Computed values

| crystal | space group | method | result |
|---|---|---|---|
| AsAlO3 | R3m, no. 160 | MACE-MPA-0 (machine-learned potential) | unit cell volume (hexagonal axes) 179.7 Å³; number of atoms in the cell 15; volume per atom 11.98 Å³ |
| intermetallic CaBi2Pb | P4/mmm, no. 123 | SevenNet-l3i5 (machine-learned potential) | volume of the conventional unit cell (4 atoms) 125.2 Å³; volume per atom 31.30 Å³ |
| Fr2LiScBr2Cl4 | I4/mmm | PET-MAD-S 1.6 (machine-learned potential) | unit cell volume (20 atoms) 589.8 Å³ |
| MgBeSe2 (magnesium beryllium selenide) | P3m1, no. 156 | DFT-PBEsol | unit-cell volume (4 atoms) 85.31 Å³ |
| ScMoB4 | Cmcm | DFT (r2SCAN) | conventional cell volume 218.4 Å³; number of formula units Z 4; volume per atom 9.100 Å³ |
| intermetallic TiNb3Co8 | P-4m2, no. 115 | DFT-PBEsol | volume of the conventional unit cell (12 atoms) 144.6 Å³ |
| Ba2SrSb2 (barium strontium antimonide) | P21/c, no. 14 | r2SCAN+rVV10 | volume of the unit cell 872.0 Å³; number of formula units Z 4 |
| Mo2As3 (molybdenum arsenide) | P21/m, no. 11 | DFT-PBEsol | conventional cell volume 173.8 Å³; number of formula units Z 2; volume per atom 17.38 Å³ |